DFT results

r²SCAN gives SrTmF5 in C2/c, monoclinic an elongation ratio of the Wulff shape of 1.16, an equilibrium crystal shape (ECS) flatness of 1.12, a proportion of the equilibrium particle surface occupied by the dominant facet type of 23 %, an average surface energy γ_avg of the Wulff particle of 0.65 J/m2, a ΔEf (5 nm particle) of -4.369 eV/atom and an ECS sphericity of 0.92.